{"compound": "schuetteite (Hg3O6S)", "space_group": "#144", "method": "DFT (r2SCAN)", "sulfur electric field gradient (Vzz) [×10²¹ V/m²]": -0.73, "quadrupole asymmetry parameter for sulfur": 0.37, "absolute value of eQV_zz/h at the sulfur nucleus [MHz]": 1.22, "highest ν_NQR(S) [MHz]": 0.625}
{"compound": "Mo2TiSi6", "space_group": "#21", "method": "DFT (r2SCAN)", "titanium electric field gradient (Vzz) [×10²¹ V/m²]": -2.85, "quadrupole asymmetry parameter for titanium": 0.05, "absolute value of eQV_zz/h at the titanium nucleus [MHz]": 17.0, "highest ν_NQR(Ti) [MHz]": 3.64, "molybdenum electric field gradient (Vzz) [×10²¹ V/m²]": -2.88, "quadrupole asymmetry parameter for molybdenum": 0.37}
{"compound": "Al3RuLa10", "space_group": "#194", "method": "DFT (r2SCAN)", "ruthenium electric field gradient (Vzz) [×10²¹ V/m²]": 5.60, "quadrupole asymmetry parameter for ruthenium": 0.00, "absolute value of eQV_zz/h at the ruthenium nucleus [MHz]": 62.3, "highest ν_NQR(Ru) [MHz]": 18.7, "aluminum electric field gradient (Vzz) [×10²¹ V/m²]": 1.38, "quadrupole asymmetry parameter for aluminum": 0.53}
{"compound": "Cs2EuNb6Br18", "space_group": "R-3", "method": "r2SCAN+rVV10", "cesium electric field gradient (Vzz) [×10²¹ V/m²]": 2.76, "quadrupole asymmetry parameter for cesium": 0.00, "absolute value of eQV_zz/h at the cesium nucleus [MHz]": 0.229, "highest ν_NQR(Cs) [MHz]": 0.049, "europium electric field gradient (Vzz) [×10²¹ V/m²]": -0.86, "quadrupole asymmetry parameter for europium": 0.00}
{"compound": "Zr2CrNi9", "space_group": "P4/mmm", "method": "DFT (r2SCAN)", "zirconium electric field gradient (Vzz) [×10²¹ V/m²]": -0.01, "chromium electric field gradient (Vzz) [×10²¹ V/m²]": -0.09, "quadrupole asymmetry parameter for chromium": 0.00, "absolute value of eQV_zz/h at the chromium nucleus [MHz]": 0.333, "highest ν_NQR(Cr) [MHz]": 0.167}
{"compound": "NiFeSe4", "space_group": "C2/m", "method": "r2SCAN+rVV10", "nickel electric field gradient (Vzz) [×10²¹ V/m²]": 1.77, "quadrupole asymmetry parameter for nickel": 0.71, "absolute value of eQV_zz/h at the nickel nucleus [MHz]": 6.94, "highest ν_NQR(Ni) [MHz]": 3.75, "iron electric field gradient (Vzz) [×10²¹ V/m²]": -8.23, "quadrupole asymmetry parameter for iron": 0.23}
{"compound": "InAu2La2", "space_group": "#127", "method": "DFT (r2SCAN)", "lanthanum electric field gradient (Vzz) [×10²¹ V/m²]": 2.25, "absolute value of eQV_zz/h at the lanthanum nucleus [MHz]": 11.2, "highest ν_NQR(La) [MHz]": 2.39, "indium electric field gradient (Vzz) [×10²¹ V/m²]": 5.00, "quadrupole asymmetry parameter for indium": 0.00}
{"compound": "InRa2O3Br", "space_group": "#129", "method": "DFT (r2SCAN)", "indium electric field gradient (Vzz) [×10²¹ V/m²]": 1.95, "quadrupole asymmetry parameter for indium": 0.00, "absolute value of eQV_zz/h at the indium nucleus [MHz]": 36.3, "highest ν_NQR(In) [MHz]": 6.06, "bromine electric field gradient (Vzz) [×10²¹ V/m²]": 4.81, "quadrupole asymmetry parameter for bromine": 0.00}
{"compound": "Cr3InMn2Se8", "space_group": "#166", "method": "DFT (r2SCAN)", "manganese electric field gradient (Vzz) [×10²¹ V/m²]": -0.80, "quadrupole asymmetry parameter for manganese": 0.00, "absolute value of eQV_zz/h at the manganese nucleus [MHz]": 6.39, "highest ν_NQR(Mn) [MHz]": 1.92, "indium electric field gradient (Vzz) [×10²¹ V/m²]": -2.24, "quadrupole asymmetry parameter for indium": 0.00}
{"compound": "Ba2Pd5Ge4", "space_group": "Cmce", "method": "DFT (r2SCAN)", "barium electric field gradient (Vzz) [×10²¹ V/m²]": 12.6, "quadrupole asymmetry parameter for barium": 0.87, "absolute value of eQV_zz/h at the barium nucleus [MHz]": 71.8, "highest ν_NQR(Ba) [MHz]": 40.2, "germanium electric field gradient (Vzz) [×10²¹ V/m²]": 8.12, "quadrupole asymmetry parameter for germanium": 0.23}
{"compound": "InMgSc2", "space_group": "#63", "method": "DFT (r2SCAN)", "scandium electric field gradient (Vzz) [×10²¹ V/m²]": -0.87, "quadrupole asymmetry parameter for scandium": 0.51, "absolute value of eQV_zz/h at the scandium nucleus [MHz]": 4.62, "highest ν_NQR(Sc) [MHz]": 0.964, "magnesium electric field gradient (Vzz) [×10²¹ V/m²]": 0.39, "quadrupole asymmetry parameter for magnesium": 0.37}
{"compound": "Mn3Hf2Si", "space_group": "#12", "method": "DFT (r2SCAN)", "hafnium electric field gradient (Vzz) [×10²¹ V/m²]": -7.88, "quadrupole asymmetry parameter for hafnium": 0.23, "absolute value of eQV_zz/h at the hafnium nucleus [MHz]": 642, "highest ν_NQR(Hf) [MHz]": 137, "silicon electric field gradient (Vzz) [×10²¹ V/m²]": -1.45, "quadrupole asymmetry parameter for silicon": 1}
{"compound": "In4CoBa", "space_group": "#51", "method": "DFT (r2SCAN)", "barium electric field gradient (Vzz) [×10²¹ V/m²]": -5.16, "quadrupole asymmetry parameter for barium": 0.48, "absolute value of eQV_zz/h at the barium nucleus [MHz]": 29.4, "highest ν_NQR(Ba) [MHz]": 15.3, "cobalt electric field gradient (Vzz) [×10²¹ V/m²]": 1.60, "quadrupole asymmetry parameter for cobalt": 0.74}
{"compound": "scheelite-type MoRaO4", "method": "DFT (r2SCAN)", "oxygen electric field gradient (Vzz) [×10²¹ V/m²]": 1.95, "quadrupole asymmetry parameter for oxygen": 0.29, "absolute value of eQV_zz/h at the oxygen nucleus [MHz]": 1.21, "highest ν_NQR(O) [MHz]": 0.357}
{"compound": "Ga2PtHf", "space_group": "#63", "method": "DFT (r2SCAN)", "gallium electric field gradient (Vzz) [×10²¹ V/m²]": 2.62, "quadrupole asymmetry parameter for gallium": 0.38}
{"compound": "SnInS2Br", "space_group": "#11", "method": "r2SCAN+rVV10", "bromine electric field gradient (Vzz) [×10²¹ V/m²]": 34.1, "quadrupole asymmetry parameter for bromine": 0.07, "absolute value of eQV_zz/h at the bromine nucleus [MHz]": 255, "highest ν_NQR(Br) [MHz]": 127}
{"compound": "Ba2PaS5H", "space_group": "#36", "method": "r2SCAN+rVV10", "protactinium electric field gradient (Vzz) [×10²¹ V/m²]": 32.4, "quadrupole asymmetry parameter for protactinium": 0.67, "hydrogen electric field gradient (Vzz) [×10²¹ V/m²]": 1.96, "quadrupole asymmetry parameter for hydrogen": 0.02, "absolute value of eQV_zz/h at the hydrogen nucleus [MHz]": 0.135, "highest ν_NQR(H) [MHz]": 0.102}
{"compound": "Hf3CuZn3", "space_group": "Imm2", "method": "DFT (r2SCAN)", "copper electric field gradient (Vzz) [×10²¹ V/m²]": 5.73, "quadrupole asymmetry parameter for copper": 0.04, "absolute value of eQV_zz/h at the copper nucleus [MHz]": 30.5, "highest ν_NQR(Cu) [MHz]": 15.2}
{"compound": "C16H17CuNO4S", "space_group": "#2", "method": "r2SCAN+rVV10", "nitrogen electric field gradient (Vzz) [×10²¹ V/m²]": -7.79, "quadrupole asymmetry parameter for nitrogen": 0.15, "absolute value of eQV_zz/h at the nitrogen nucleus [MHz]": 3.85, "highest ν_NQR(N) [MHz]": 3.03, "copper electric field gradient (Vzz) [×10²¹ V/m²]": -16.8, "quadrupole asymmetry parameter for copper": 0.01}
{"compound": "Sn2Ga3FeSc3", "space_group": "#189", "method": "DFT (r2SCAN)", "gallium electric field gradient (Vzz) [×10²¹ V/m²]": -10.1, "quadrupole asymmetry parameter for gallium": 0.19, "absolute value of eQV_zz/h at the gallium nucleus [MHz]": 41.8, "highest ν_NQR(Ga) [MHz]": 21.0, "tin electric field gradient (Vzz) [×10²¹ V/m²]": -11.4, "quadrupole asymmetry parameter for tin": 0.00}
{"compound": "PdAu2Zn", "space_group": "P4/mmm", "method": "DFT (r2SCAN)", "palladium electric field gradient (Vzz) [×10²¹ V/m²]": -5.16, "quadrupole asymmetry parameter for palladium": 0.00, "absolute value of eQV_zz/h at the palladium nucleus [MHz]": 82.3, "highest ν_NQR(Pd) [MHz]": 24.7, "zinc electric field gradient (Vzz) [×10²¹ V/m²]": 1.06, "quadrupole asymmetry parameter for zinc": 0.00}
{"compound": "Ca6TeSe5", "space_group": "#12", "method": "r2SCAN+rVV10", "tellurium electric field gradient (Vzz) [×10²¹ V/m²]": -0.32, "quadrupole asymmetry parameter for tellurium": 0.12}
{"compound": "NiSnS", "space_group": "Pca21", "method": "DFT (r2SCAN)", "sulfur electric field gradient (Vzz) [×10²¹ V/m²]": 1.03, "quadrupole asymmetry parameter for sulfur": 0.74, "absolute value of eQV_zz/h at the sulfur nucleus [MHz]": 1.73, "highest ν_NQR(S) [MHz]": 0.941}
{"compound": "Bi4O4ICl3", "space_group": "P4mm", "method": "r2SCAN+rVV10", "iodine electric field gradient (Vzz) [×10²¹ V/m²]": 3.94, "quadrupole asymmetry parameter for iodine": 0.00, "absolute value of eQV_zz/h at the iodine nucleus [MHz]": 65.5, "highest ν_NQR(I) [MHz]": 19.6}
{"compound": "CuPd5Fe2", "space_group": "#139", "method": "DFT (r2SCAN)", "iron electric field gradient (Vzz) [×10²¹ V/m²]": -1.80, "quadrupole asymmetry parameter for iron": 0.96, "copper electric field gradient (Vzz) [×10²¹ V/m²]": -2.75, "quadrupole asymmetry parameter for copper": 0.00, "absolute value of eQV_zz/h at the copper nucleus [MHz]": 14.6, "highest ν_NQR(Cu) [MHz]": 7.32}
{"compound": "Zn3Au4MgSr2", "space_group": "#115", "method": "DFT (r2SCAN)", "strontium electric field gradient (Vzz) [×10²¹ V/m²]": 1.39, "quadrupole asymmetry parameter for strontium": 0.06, "absolute value of eQV_zz/h at the strontium nucleus [MHz]": 10.3, "highest ν_NQR(Sr) [MHz]": 1.71, "magnesium electric field gradient (Vzz) [×10²¹ V/m²]": 0.23, "quadrupole asymmetry parameter for magnesium": 0.00}
{"compound": "CoMnTiHf", "space_group": "#99", "method": "DFT (r2SCAN)", "hafnium electric field gradient (Vzz) [×10²¹ V/m²]": 0.94, "quadrupole asymmetry parameter for hafnium": 0.00, "absolute value of eQV_zz/h at the hafnium nucleus [MHz]": 76.4, "highest ν_NQR(Hf) [MHz]": 16.4, "titanium electric field gradient (Vzz) [×10²¹ V/m²]": 0.91, "quadrupole asymmetry parameter for titanium": 0.00}
{"compound": "BaCa6O17P4", "space_group": "#166", "method": "DFT (r2SCAN)", "barium electric field gradient (Vzz) [×10²¹ V/m²]": 13.7, "quadrupole asymmetry parameter for barium": 0.00, "absolute value of eQV_zz/h at the barium nucleus [MHz]": 78.1, "highest ν_NQR(Ba) [MHz]": 39.0, "calcium electric field gradient (Vzz) [×10²¹ V/m²]": 2.55, "quadrupole asymmetry parameter for calcium": 0.69}
{"compound": "TiGa3", "space_group": "I4/mmm", "method": "DFT (r2SCAN)", "titanium electric field gradient (Vzz) [×10²¹ V/m²]": -0.24, "quadrupole asymmetry parameter for titanium": 0.00, "absolute value of eQV_zz/h at the titanium nucleus [MHz]": 1.42, "highest ν_NQR(Ti) [MHz]": 0.303}
{"compound": "VMnFe4", "space_group": "P2/c", "method": "DFT (r2SCAN)", "vanadium electric field gradient (Vzz) [×10²¹ V/m²]": 1.65, "quadrupole asymmetry parameter for vanadium": 0.12, "absolute value of eQV_zz/h at the vanadium nucleus [MHz]": 2.07, "highest ν_NQR(V) [MHz]": 0.443, "manganese electric field gradient (Vzz) [×10²¹ V/m²]": 0.84, "quadrupole asymmetry parameter for manganese": 0.24}
{"compound": "ZnBiBa2O5", "space_group": "#36", "method": "DFT (r2SCAN)", "bismuth electric field gradient (Vzz) [×10²¹ V/m²]": -20.0, "quadrupole asymmetry parameter for bismuth": 0.90, "absolute value of eQV_zz/h at the bismuth nucleus [MHz]": 204, "highest ν_NQR(Bi) [MHz]": 31.6, "zinc electric field gradient (Vzz) [×10²¹ V/m²]": 11.0, "quadrupole asymmetry parameter for zinc": 0.19}
{"compound": "C14H12CdO7", "space_group": "#46", "method": "r2SCAN+rVV10", "cadmium electric field gradient (Vzz) [×10²¹ V/m²]": 3.26, "quadrupole asymmetry parameter for cadmium": 0.45}